DFT results

- C2H5KN3O3PS2 (space group #2): r²SCAN+rVV10 shear modulus G 9.0 GPa, tensile modulus 22.6 GPa, Poisson's ratio 0.26, mass per unit volume 1.92 g/cm^3, B 13.9 GPa, AU 2.1
- SrYPd2 (space group P4/mmm): r2SCAN elastic stiffness constant C11 107 GPa, elastic stiffness constant C12 42.7 GPa, elastic stiffness constant C13 35.4 GPa, elastic stiffness constant C33 110 GPa, elastic stiffness constant C44 19.0 GPa, elastic stiffness constant C66 25.9 GPa
- Pt4InB (space group C2/c): r2SCAN absorptive part ε2 of the interband dielectric function averaged from 800 to 2500 nm 34
- CaY2 (space group #139): r2SCAN average volume per atom 36.2 Å³/atom
- Hf4GeC2 (space group #63): r2SCAN ε″ (interband, 3 eV) 13, ε″ (interband, 5 eV) 9.8
- Ca3SnTe4 (space group #123), n-type conduction: r²SCAN + spin-orbit coupling (remark: The undoped crystal's own electrons and holes change the coefficient by 10 μV/K or more up to 10¹⁸ per cm³ at 900 K, and the second set's often at heavier doping and lower temperature too. Those values hang on the gap, and on giving electrons and holes the same relaxation time. r2SCAN usually makes a gap too narrow. HSE06 gives these bands a gap of 0.86 eV) 600 K Seebeck coefficient when doped to 1e+18 carriers per cubic centimeter -497 μV/K, 600 K Seebeck coefficient when doped to 1e+19 carriers per cubic centimeter -307 μV/K, 600 K Seebeck coefficient when doped to 1e+20 carriers per cubic centimeter -154 μV/K, 600 K Seebeck coefficient when doped to 1e+21 carriers per cubic centimeter -50 μV/K
- SnTa2O6 (space group C2/m): r2SCAN elastic stiffness constant C44 40.4 GPa, elastic stiffness constant C55 53.9 GPa, elastic stiffness constant C66 46.9 GPa, elastic stiffness constant C15 24.8 GPa, elastic stiffness constant C25 10.7 GPa, elastic stiffness constant C35 7.2 GPa
- CaHgPH (space group #186): DD-RSH-CAM theoretical bandgap 1.34 eV
- ZrP2 (space group #129): r2SCAN enthalpy of formation -1.05 eV per atom
- RbLi2YCl6 (space group R-3): PBEsol stiffness matrix element C33 24.37 GPa, stiffness matrix element C44 5.53 GPa, Hill-averaged Poisson ratio 0.282, longitudinal sound speed in the polycrystalline material 3.374 km/s, transverse wave speed cT in a polycrystalline solid 1.859 km/s, Debye characteristic temperature from elastic data 202.3 K
- VCoP (space group Pnma), (210) surface, ending in P over V: r2SCAN magnetic moment within the atomic spheres of the uppermost V atoms 1.48 μ_B
- NaBeN (space group Cmce): PBEsol (remark: doubtful: two programs disagree under PBEsol) lowest zone-center optical phonon frequency (negative if imaginary) 91.35 cm⁻¹
- Ca2MnI6 (space group R-3): LDA (remark: doubtful: it includes the strain energy of another functional's geometry) enthalpy of formation -1.46 eV per atom
- L12 FeNi3 (space group #221): r2SCAN μ_spin(Ni) 0.82 μ_B; vs expt.: ordered moment 0.62 μB (Cu3Au type, for Ni, ordered state)
- GeCl2F3I (space group Cmce): MS0 (remark: doubtful: it includes the strain energy of another functional's geometry) enthalpy of formation -1.33 eV per atom
- high-pressure clinoenstatite (MgSiO3): DD-PBE0 theoretical direct band gap 8.709 eV; vs expt.: MgSiO3 (enstatite, Pbca): band gap 8.8 eV (300 K, normal-incidence specular reflectance)